Simulation summary

According to PBEsol, Hg$_2$U (space group P6/mmm, no. 191) has a unit cell volume (Z = 1) of 65.82 Å³.
According to r²SCAN, Co3AlO6 (space group R3) has a unit cell volume (hexagonal axes, Z = 3) of 254.4 Å³.
At the PBEsol level, ordered CsCaP$_{0.5}$As$_{0.5}$ (space group P4mm, no. 99) shows a unit cell volume (6 atoms) of 208.2 Å³.
According to PBEsol, CaNiSi2 (space group R3m) has a unit cell volume (hexagonal axes, 12 atoms) of 209.3 Å³.
At the r2SCAN+rVV10 level, AgAsSe$_3$ (space group P2$_1$/c, no. 14) shows a unit cell volume (20 atoms) of 527.0 Å³.
According to PET-OMat-S (machine-learned potential), Au$_9$Pt$_2$Ni (space group C2/m, no. 12) has a unit cell volume of 406.6 Å³ and a number of atoms in the cell of 24.
At the r²SCAN level, ordered Zr$_{0.5}$Ti$_{0.5}$PdCuAl (space group P$\bar{4}$m2, no. 115) shows a unit cell volume (8 atoms) of 120.2 Å³.
According to PBEsol, Hg$_2$MgSSe$_2$ (space group Cmc2$_1$, no. 36) has a unit cell volume of 638.7 Å³, a number of atoms in the cell of 24 and a volume per atom of 26.61 Å³.
At the r²SCAN level, ordered Sn$_{0.25}$Ge$_{0.75}$Te (space group Pmmm, no. 47) shows a unit cell volume of 224.3 Å³ and a number of atoms in the cell of 8.
At the r2SCAN+rVV10 level, BiIn$_2$ (space group P6$_3$/mmc, no. 194) shows a unit cell volume of 169.7 Å³, a number of atoms in the cell of 6 and a volume per atom of 28.28 Å³.
According to r²SCAN, IrRh$_5$Hf$_4$ (space group C2/m, no. 12) has a unit cell volume of 327.6 Å³, a number of atoms in the cell of 20 and a volume per atom of 16.38 Å³.
At the r²SCAN level, TiCu2P (space group I41/amd) shows a unit cell volume of 406.7 Å³ and a number of formula units Z of 8.
At the PET-OMAD-S (machine-learned potential) level, Hf$_6$CNO (space group P312, no. 149) shows a unit cell volume (Z = 1) of 136.5 Å³.
According to r2SCAN+rVV10, Y$_4$Sb$_3$Te$_5$ (space group P$\bar{4}$2m, no. 111) has a unit cell volume of 338.2 Å³ and a number of formula units Z of 1.
At the PBEsol level, Nb$_3$TaP$_2$N$_2$ (space group Pm, no. 6) shows a unit cell volume of 105.7 Å³ and a number of formula units Z of 1.
According to HSE06, Zn$_6$Mg$_2$Sr (space group Immm, no. 71) has a unit cell volume (18 atoms) of 381.6 Å³ and a volume per atom of 21.20 Å³.